DFT results

monoclinic RhSc$_3$C$_4$ in #12
functional: r2SCAN
ΔH$_f$: -0.62 eV/atom

orthorhombic OsTbB$_2$ in #62
functional: r2SCAN
ΔH$_f$: -0.63 eV/atom

triclinic (C$_4$H$_6$O$_2$N$_2$)(C$_4$H$_4$O$_4$) in #2
functional: r2SCAN+rVV10
ΔH$_f$: -0.56 eV/atom

orthorhombic ordered HgSe$_{0.25}$S$_{0.75}$ in #38
functional: r2SCAN+D3(BJ)-ATM
ΔH$_f$: -0.22 eV/atom

monoclinic ZnNa$_2$Ge$_2$S$_6$ in #9
functional: vdW-DF-cx
ΔH$_f$: -0.74 eV/atom

hexagonal ScYO$_3$ in #194
functional: SevenNet-l3i5 (machine-learned potential)
ΔH$_f$: -3.52 eV/atom

triclinic PuRbGeS$_4$ in #2
functional: r2SCAN+rVV10
ΔH$_f$: -1.37 eV/atom

tetragonal AuRh$_5$Mg$_2$B$_2$ in #127
functional: r2SCAN
ΔH$_f$: -0.48 eV/atom